Computed values

ScC2 [#12]; DFT (LDA); unit cell volume: 126.6 Å³; number of formula units Z: 4
Y2CoNi [#123]; DFT-PBEsol; volume of the unit cell: 72.85 Å³; number of formula units Z: 1; volume per atom: 18.21 Å³
MnNiSb2 [P-3m1]; DFT-PBEsol (remark: not the ground state); volume of the unit cell: 70.83 Å³; number of atoms in the cell: 4; volume per atom: 17.71 Å³
Tl2HgS2 [C2/m]; DFT-r2SCAN; volume of the conventional unit cell: 301.6 Å³; number of atoms in the cell: 10
GdY3Al4O12 [Pm]; SevenNet-0 (machine-learned potential); cell volume (20 atoms): 210.6 Å³; volume per atom: 10.53 Å³
K3Tl2CaO6 [#12]; DFT-r2SCAN; unit-cell volume (24 atoms): 379.4 Å³; volume per atom: 15.81 Å³
Ca3As2 [#164]; DFT-r2SCAN (remark: doubtful: it relaxed to a cell whose proportions differ from the given one's by over 8%); unit-cell volume (Z = 1): 142.7 Å³
Y2Ni5Si2 [#123]; vdW-DF-cx; unit cell volume (Z = 1): 129.1 Å³
InIrO4 [P2/c]; DFT-r2SCAN; conventional cell volume: 141.2 Å³; number of atoms in the cell: 12
Ti6PdSn [Pm-3]; DFT-r2SCAN; volume of the conventional unit cell: 135.1 Å³; number of atoms in the cell: 8
Pt; DFT (LDA); unit cell volume: 58.82 Å³; number of atoms in the cell: 4
LaBiO2Te [#107]; DFT-r2SCAN; unit-cell volume (10 atoms): 213.2 Å³; volume per atom: 21.32 Å³
Sr2Ag6Sn [P-3m1]; DFT-r2SCAN; conventional cell volume: 207.6 Å³; number of atoms in the cell: 9
Mg2CdZnTe4 [Pmm2]; DFT (LDA); unit cell volume: 253.3 Å³; number of formula units Z: 1
ZrSnS4 [C2/c]; HSE06+D3; cell volume (Z = 4): 566.7 Å³
Ta2VMo2 [#166]; optB88-vdW; volume of the unit cell (hexagonal axes, Z = 3): 242.8 Å³; volume per atom: 16.18 Å³
Sc2Pt4Al3 [#64]; DFT-r2SCAN; cell volume (Z = 4): 595.1 Å³; volume per atom: 16.53 Å³
Ba2Ga6O11 [#58]; DFT-HSE06; unit-cell volume: 1034 Å³; number of atoms in the cell: 76; volume per atom: 13.61 Å³
W2RuNi [I4/mmm]; r2SCAN+rVV10; cell volume V (Z = 2): 110.4 Å³
Bi2YLuO6 [P3m1]; SevenNet-l3i5 (machine-learned potential); volume of the unit cell (10 atoms): 145.6 Å³; volume per atom: 14.56 Å³
UVB4 [#65]; DFT-r2SCAN; volume of the unit cell: 241.2 Å³; number of formula units Z: 4; volume per atom: 10.05 Å³
LiNi [#221]; DFT-PBEsol (remark: doubtful); cell volume V (Z = 1): 21.72 Å³
Cs2TaOBr5 [#107]; MACE-MPA-0 (machine-learned potential); cell volume (Z = 2): 679.6 Å³
SrCaTi2O6 [#123]; MACE-MPA-0 (machine-learned potential); unit cell volume: 120.1 Å³; number of atoms in the cell: 10